DFT results

[MACE-MPA-0 (machine-learned potential)] MgLaPd2Si in I-4m2: average volume per atom = 20.1 Å^3/atom
[SevenNet-l3i5 (machine-learned potential)] Sr3In4O9 in R32: elastic stiffness c44 = 22.18 GPa, Hill-averaged Poisson ratio = 0.344, polycrystalline longitudinal sound velocity = 5.269 km s⁻¹, vt (polycrystal) = 2.567 km s⁻¹, Debye characteristic temperature from elastic data = 346.4 K
[r²SCAN] B-doped NiSi(212)/Si(001) interface (B on Si site), 1.69×10¹⁴ per cm² (remark: the Fermi level reaches a band edge; an idealized interface; this method failed its lab check): electron Schottky barrier height shift, doped minus undoped = 0.17 eV
[PET-OMat-S (machine-learned potential)] AgCuAu2Sn2 in Immm, -2% uniaxial strain along [100]: average volume per atom = 19.7 Å^3/atom
[r²SCAN] LaMgPd4 in F-43m: density of electronic states at εF = 0.45 per eV per atom
[r²SCAN] La5P4S in Immm: a-axis plasma energy = 3.0 eV, plasma energy ħω_p in the b direction = 3.1 eV, plasma frequency ωp along c = 2.7 eV
[r²SCAN+U] CaMn(BO3)2 in R-3: hole effective mass mh* in the (001) plane = 3.1 m₀, mh* along c = 42 m₀
[r²SCAN+rVV10] Rb2BiScTe4 in P2/m: minimum scandium–tellurium bond distance d_min = 2.97 Å, minimum bismuth–tellurium bond distance d_min = 3.12 Å, minimum rubidium–tellurium bond distance d_min = 3.56 Å
[HSE] GeSbTe in Pnna: calculated electronic band gap = 1.14 eV
[r²SCAN] Y3Al5S12 in Ia-3d: elastic shear modulus = 41.3 GPa, modulus of elasticity = 106 GPa, Poisson's ratio (μ) = 0.29, density = 3.18 g/cm3, bulk modulus (K) = 84.5 GPa, universal anisotropy index (5G_V/GR + KV/KR − 6) = 0.17
[r²SCAN+rVV10 with HSE06 band edges] Cs3Pr2PmS6 in C2/m, manganese substitutional on promethium (MnPm), in the growth that favours it most: formation energy (EF = Eg/2) = 1.31 eV
[r²SCAN+U and HSE06] NiAsO3 in P1: wavenumber of the highest-lying longitudinal polar phonon = 918 cm-1